r2SCANh gives barium nitride hydride (R-3m, no. 166) a formation enthalpy of -0.7 eV per atom. LDA (rigid bands) predicts that H|Ge1Si1|F at −3% strain with 6×10¹² holes per cm² has a Stark shift of Eg of 22 meV.